monoclinic hexavanadium tridecaoxide in C2/m; r2SCAN+DMFT at 600 K with no U on the anions, paramagnetic, from the conductivity under 0.5 eV; plasma energy of the conductivity under 0.5 eV by DMFT 1.66 eV
Mn2AlB2 MAB phase in Cmmm, double counting: fixed, bands: r2scan, kelvin: 600, wavelength: 5000; r2SCAN+DMFT at 600 K with a fixed double counting, paramagnetic, from the conductivity under 0.5 eV; plasma energy of the conductivity under 0.5 eV by DMFT 2.70 eV